YInO3 in P63cm, at 600 K; DFT (r2SCAN); median mean free path (MFP) of heat-conducting phonons 46 nm; v_median of heat-carrying phonons 3.1 km/s; median lifetime of the phonons responsible for heat conduction 11 ps
Sr3RuO6 in R-3, at 600 kelvin; DFT (r2SCAN); median mean free path (MFP) of heat-conducting phonons 25 nm; v_median of heat-carrying phonons 2.7 km/s; median lifetime of the phonons responsible for heat conduction 8.9 ps
InSbS in Cm, at 600 K; r2SCAN+rVV10; median mean free path (MFP) of heat-conducting phonons 31 nm; v_median of heat-carrying phonons 1.8 km/s; median lifetime of the phonons responsible for heat conduction 16 ps
CaBi2O4 in C2/m, at 300 kelvin; DFT (r2SCAN); median mean free path (MFP) of heat-conducting phonons 14 nm; v_median of heat-carrying phonons 2.2 km/s; median lifetime of the phonons responsible for heat conduction 7.0 ps
NiFe2(PO4)2 in P2_1/c, at 600 kelvin; r2SCAN+U; median mean free path (MFP) of heat-conducting phonons 15 nm; v_median of heat-carrying phonons 3.1 km/s; median lifetime of the phonons responsible for heat conduction 4.2 ps
Ra2ScO3F in I4mm, at 300 kelvin; DFT (r2SCAN); median mean free path (MFP) of heat-conducting phonons 43 nm; v_median of heat-carrying phonons 2.1 km/s; median lifetime of the phonons responsible for heat conduction 17 ps
SnSe2 in R-3m, at 600 kelvin; r2SCAN+rVV10; median mean free path (MFP) of heat-conducting phonons 15 nm; v_median of heat-carrying phonons 2.3 km/s; median lifetime of the phonons responsible for heat conduction 4.7 ps
Ca2RhHfO6 in P2_1/c, at 600 kelvin; DFT (r2SCAN); median mean free path (MFP) of heat-conducting phonons 21 nm; v_median of heat-carrying phonons 3.3 km/s; median lifetime of the phonons responsible for heat conduction 5.4 ps
Ga2AlCrO6 in R3, at 300 K; r2SCAN+U; median mean free path (MFP) of heat-conducting phonons 80 nm; v_median of heat-carrying phonons 4.6 km/s; median lifetime of the phonons responsible for heat conduction 15 ps
Bi2Sb2S3 in R-3m, at 300 kelvin; r2SCAN+rVV10; median mean free path (MFP) of heat-conducting phonons 17 nm; v_median of heat-carrying phonons 1.4 km/s; median lifetime of the phonons responsible for heat conduction 12 ps
Ba4Se3S in R-3m, at 300 kelvin; r2SCAN+rVV10; median mean free path (MFP) of heat-conducting phonons 31 nm; v_median of heat-carrying phonons 1.8 km/s; median lifetime of the phonons responsible for heat conduction 18 ps
PtSi3P2 in P1, at 300 kelvin; DFT (r2SCAN); median mean free path (MFP) of heat-conducting phonons 400 nm; v_median of heat-carrying phonons 3.6 km/s; median lifetime of the phonons responsible for heat conduction 100 ps